NbPt6W (#123) by PBEsol+DMFT -> Sommerfeld coefficient γ 35.056 mJ/(mol K²)
Ta2CrMn2V (C2/m) by PBEsol+DMFT -> Sommerfeld coefficient γ 31.824 mJ/(mol K²)
Tl2Te3 (dithallium tritelluride) (#15) by r2SCAN, harmonic, at constant volume -> CV(298 K) from r2SCAN harmonic phonons 123.5 J/(mol K)
BaNRu (#131) by PBEsol+DMFT -> Sommerfeld coefficient γ 9.921 mJ/(mol K²)
WC-type vanadium(III) nitride by PBEsol+DMFT at 600 K, paramagnetic -> DMFT quasiparticle mass enhancement m*/mb 1.23, Sommerfeld parameter γ per f.u. in dynamical mean-field theory (DMFT) 0.5 mJ/(mol K²), equal-time local moment from DMFT 1.66 μ_B, long-lived local magnetic moment (DMFT) 0.00 μ_B, DMFT-calculated electronic gap of the paramagnet 0.0 eV [measured: VN (B1, Fm-3m): Sommerfeld coefficient 8.6 mJ/(mol K²) (low-temperature specific heat); VN (NaCl type, Fm-3m): band gap 0 eV (a metal, no gap)]
AcCd5 (#191) by DFT (r2SCAN) -> E_hull 12 meV/atom, E_coh per atom 1.76 eV/atom, electronic density of states at the Fermi level N(EF) 0.36 per eV per atom, unrenormalised electronic heat capacity coefficient 5.16 mJ/(mol K²), theoretical density 8.68 g/cm³, formation enthalpy with spin-orbit coupling -0.276 eV/atom
Sr3Y4Te8 (C2/m) by r2SCAN+rVV10 -> E_hull 61 meV/atom, E_coh per atom 4.64 eV/atom, electronic density of states at the Fermi level N(EF) 0.30 per eV per atom, unrenormalised electronic heat capacity coefficient 10.5 mJ/(mol K²), theoretical density 5.35 g/cm³, formation enthalpy with spin-orbit coupling -1.748 eV/atom
Rh4Zn3Zr2 (#12) by DFT (r2SCAN) -> E_hull 77 meV/atom, E_coh per atom 4.87 eV/atom, electronic density of states at the Fermi level N(EF) 0.42 per eV per atom, unrenormalised electronic heat capacity coefficient 8.91 mJ/(mol K²), theoretical density 9.52 g/cm³
Al4CuIr3La2 (#115) by DFT (r2SCAN) -> E_hull 41 meV/atom, E_coh per atom 5.55 eV/atom, electronic density of states at the Fermi level N(EF) 0.69 per eV per atom, unrenormalised electronic heat capacity coefficient 16.3 mJ/(mol K²), theoretical density 9.04 g/cm³, formation enthalpy with spin-orbit coupling -0.791 eV/atom
Ag6F12Pt (#148) by DFT (r2SCAN) -> vibrational entropy S_vib at T = 50 K 104 J/(mol K), vibrational entropy S_vib at T = 100 K 256 J/(mol K), vibrational entropy S_vib at T = 200 K 492 J/(mol K), vibrational entropy S_vib at T = 298 K 657 J/(mol K), vibrational entropy S_vib at T = 600 K 969 J/(mol K), vibrational entropy S_vib at T = 1000 K 1208 J/(mol K)
Mg3Zr (#123) by DFT (r2SCAN) -> E_hull 13 meV/atom, E_coh per atom 2.70 eV/atom, electronic density of states at the Fermi level N(EF) 0.52 per eV per atom, unrenormalised electronic heat capacity coefficient 4.92 mJ/(mol K²), theoretical density 3.07 g/cm³
LaNi10Y (#47) by DFT (r2SCAN) -> E_hull 2 meV/atom, E_coh per atom 4.81 eV/atom, electronic density of states at the Fermi level N(EF) 0.70 per eV per atom, unrenormalised electronic heat capacity coefficient 19.8 mJ/(mol K²), theoretical density 8.28 g/cm³
BaIrZn3 (Imma) by DFT (r2SCAN) -> E_hull 0.0 meV/atom, E_coh per atom 3.12 eV/atom, electronic density of states at the Fermi level N(EF) 0.37 per eV per atom, unrenormalised electronic heat capacity coefficient 4.35 mJ/(mol K²), theoretical density 7.76 g/cm³, formation enthalpy with spin-orbit coupling -0.401 eV/atom
LaYO3 (lanthanum yttriate) (#73) by DFT (r2SCAN) -> CV at 50 K 17.0 J/(mol K), CV at 100 K 47.5 J/(mol K), CV at 200 K 88.0 J/(mol K), CV at 298 K 104.5 J/(mol K), CV at 600 K 119.0 J/(mol K), CV at 1000 K 122.5 J/(mol K)
Ba2NiIrO6 (Fm-3m) by r2SCAN+U -> CV at 50 K 40 J/(mol K), CV at 100 K 100 J/(mol K), CV at 200 K 171 J/(mol K), CV at 298 K 204 J/(mol K), CV at 600 K 236 J/(mol K), CV at 1000 K 244 J/(mol K)
BaCuS3Ti (#63) by DFT (r2SCAN) -> CV at 50 K 39.0 J/(mol K), CV at 100 K 86.4 J/(mol K), CV at 200 K 126.6 J/(mol K), CV at 298 K 138.6 J/(mol K), CV at 600 K 146.4 J/(mol K), CV at 1000 K 148.8 J/(mol K)